Calculated properties

| Crystal | Symmetry | Method | Result |
|---|---|---|---|
| Y₂Fe₂ZnSi₃ | Amm2 | DFT-r2SCAN | volume of the unit cell (16 atoms) 271.7 Å³; volume per atom 16.98 Å³ |
| scheelite-type LiSmMo₂O₈ | I4̄ | DFT-r2SCAN | volume of the unit cell (Z = 2) 302.9 Å³ |
| TaCuSi | P6₃/mmc | HSE12s | volume of the unit cell 84.49 Å³; number of atoms in the cell 6 |
| ScGa₂Al₂N₅ | C2/m | DFT (LDA) | volume of the unit cell 183.2 Å³; number of formula units Z 2 |